First-principles data

TaRh (P4/mmm, #123)
functional: HSE12
volume of the unit cell: 30.90 Å³
number of atoms in the cell: 2

Ti₃SeS₅ (R3, #146)
functional: optPBE-vdW
volume of the unit cell (hexagonal axes): 552.9 Å³
number of formula units Z: 3

Ti₂Cr₂C₃ (C2/m, #12)
functional: OFR2
volume of the unit cell: 145.0 Å³
number of formula units Z: 2

Nb₄Mo₃Co₂ (P3̄m1, #164)
functional: r2SCAN+rVV10
volume of the unit cell: 141.0 Å³
number of formula units Z: 1

MnFePd₃Ni₃ (P4̄m2, #115)
functional: PET-OMat-S (machine-learned potential)
volume of the unit cell: 104.8 Å³
number of formula units Z: 1
volume per atom: 13.11 Å³

VNi₇Ge₂ (I4/mmm, #139)
functional: AM05
volume of the unit cell: 243.6 Å³
number of atoms in the cell: 20

Pb3HgS4 (R-3m)
functional: PBEsol
volume of the unit cell (hexagonal axes): 582.1 Å³
number of formula units Z: 3

CdSnGeAsP (P1, #1)
functional: r2SCAN+rVV10
volume of the unit cell (5 atoms): 118.9 Å³

Hg₄ZnS₄Se (R3m, #160)
functional: HISS
volume of the unit cell (hexagonal axes): 745.3 Å³
number of formula units Z: 3

CoNiP2 (P-3m1)
functional: r²SCAN
volume of the unit cell (Z = 1): 48.13 Å³
volume per atom: 12.03 Å³

Ti2Si3C3Sn2 (R3m)
functional: PBEsol
volume of the unit cell (hexagonal axes): 458.8 Å³
number of atoms in the cell: 30

Cs2AmCl4 (I4/mmm)
functional: r2SCAN+rVV10
volume of the unit cell (Z = 2): 530.3 Å³

Heusler LuPd₂Sn
functional: LDA
volume of the unit cell: 281.3 Å³
number of formula units Z: 4

CuAu-ordered Ga₀.₅Al₀.₅N
functional: WC
volume of the unit cell (4 atoms): 44.13 Å³

Ti₄GeN₃ (P6₃/mmc, #194)
functional: r2SCAN+rVV10
volume of the unit cell: 176.3 Å³
number of formula units Z: 2
volume per atom: 11.02 Å³

U₂Zr (P6/mmm, #191)
functional: PET-OMat-S (machine-learned potential)
volume of the unit cell: 62.86 Å³
number of formula units Z: 1